Computed values

When NaLi3Sr2S4 (Cm) is calculated with DFT (r2SCAN), the mean first-shell distance at the S site is 2.739 Å.